Calculated properties

formula; space group; functional; remark; E_f [eV per atom]; measured
Zr2TaNbGe2; Immm; SCAN+rVV10; -; -0.8; -
BiGa2S4; P4/nnc; r²SCAN; -; -0.7; -
Sr2PdCu3Ga4; P-4m2; r²SCAN; -; -0.4; -
Zn2Sn2SbP3; C2; HSE06; -; -0.2; -
TiNi3; R-3m; r²SCAN; -; -0.5; TiNi3 (DO24, P63/mmc): formation enthalpy = -140 kJ/mol, or -0.36 eV/atom
RhNi2Te6; P-31m; PET-OMat-S (machine-learned potential); -; -0.3; -
Co7Rh; I4/mmm; TM; doubtful: it includes the strain energy of another functional's geometry; 0.1; -
BaCu5ZnP2; P4/mmm; r²SCAN; -; -0.4; -
HfWS2Te2; P3m1; rVV10; -; -0.6; -
InGa6Sb4As3; R3m; r2SCAN+rVV10; doubtful: it includes the strain energy of another functional's geometry; -0.2; -
Ba2SrZr2HfO9; P-3m1; r²SCAN; -; -3.7; -
MgCr2F12; P-1; r2SCAN+U+rVV10; -; -2.6; -
PuSb; Fm-3m; r2SCAN+rVV10; -; -1.0; formation enthalpy = -150 kJ/mol (298 K)
Zn4Re2Te3O20; P-3; r2SCAN+rVV10; -; -1.4; -
Y2NiGe; P21/m; r²SCAN; -; -0.7; -
Sc2Pd5Bi3; R-3m; r2SCAN+rVV10; -; -0.6; -